Calculated properties

* Ca3Pt4As4 (Pmmm, #47): r²SCAN volume of the unit cell (Z = 1) 220.4 Å³
* W6Mo5Mn (P-1): r²SCAN unit cell volume 187.2 Å³, number of atoms in the cell 12
* PbCl2F (I4/mmm): GGA-PBEsol unit cell volume (Z = 4) 506.5 Å³
* PoSe2 (C2/m, #12): PET-MAD-S 1.6+D3(BJ) (machine-learned potential) volume of the conventional unit cell (12 atoms) 354.4 Å³, volume per atom 29.54 Å³